Computed values

At the DFT (r2SCAN) level, Sr<sub>2</sub>PtZn<sub>6</sub> [P-3m1, no. 164] shows a formation enthalpy of -0.4 eV atom⁻¹.

According to HISS, MgTi<sub>2</sub>Rh<sub>3</sub> [P4/mmm, no. 123] has a minimum optical phonon frequency ω<sub>min</sub> at the Γ point (imaginary modes negative) of 103.5 1/cm.

At the PET-OMAD-S (machine-learned potential) level, KBiSTe [R3m, no. 160] shows a minimum optical phonon frequency ω<sub>min</sub> at the Γ point (imaginary modes negative) of 69.13 1/cm.

At the r2SCAN+rVV10 level, alpha-P<sub>4</sub>S<sub>7</sub> shows a 3p orbital population per P atom (occupied states) of 2.9, a 3p orbital population per S atom (occupied states) of 4.4 and a centroid of the occupied S 3p PDOS (E<sub>VBM</sub> = 0) of -2.65 eV.

At the DFT (r2SCAN) level, Ba<sub>2</sub>GeF<sub>8</sub> [C2/m, no. 12] shows a formation enthalpy of -3.6 eV atom⁻¹.

At the DFT (r2SCAN) level, SrZn [Pm-3m, no. 221] shows an ε<sub>2</sub> at 0.5 eV excluding the intraband (Drude) term of 57, an ε<sub>2</sub> at 0.75 eV excluding the intraband (Drude) term of 48, an ε<sub>2</sub> at 1 eV excluding the intraband (Drude) term of 17, an ε<sub>2</sub> at 1.25 eV excluding the intraband (Drude) term of 9.6, an ε<sub>2</sub> at 1.5 eV excluding the intraband (Drude) term of 7.9 and an ε<sub>2</sub> at 2 eV excluding the intraband (Drude) term of 11.

According to WC, Mg<sub>2</sub>ScSn [P4/mmm, no. 123] (-1.2% equibiaxial strain in (001)) has a minimum optical phonon frequency ω<sub>min</sub> at the Γ point (imaginary modes negative) of 142.4 1/cm.

According to r2SCAN+rVV10, K<sub>2</sub>SnSe<sub>3</sub> [P-1, no. 2] has a V/N of 33 A^3/atom.

At the r2SCAN+rVV10 level, SnGeSe<sub>3</sub> [P-31m, no. 162] shows a G-modulus of 14.6 GPa, a modulus of elasticity of 37.9 GPa, a Poisson's ratio of 0.30, a mass per unit volume of 5.47 g/cm3, a bulk modulus B of 28.2 GPa and a universal anisotropy index A^U of 2.4.

At the DFT (r2SCAN) level, CeZnIn (10-10) [P6<sub>3</sub>/mmc, no. 194] (terminated by half a plane of Ce, with ZnIn beneath) shows a workfunction of 2.3 eV.

According to hybrid DFT (HSE06), BaSe2 [C2221] has a theoretical smallest valence-to-conduction band separation at the same k-point of 1.71 eV.

At the r2SCAN+rVV10 level, RuSnSi2As5 [Pbca] shows a mass per unit volume of 5.79 g/cm3, an energy above the lowest-energy combination of other phases of 142 meV per atom, an E<sub>coh</sub> per atom of 3.99 eV atom⁻¹ and a density of states at the Fermi level of 0.25 per eV per atom.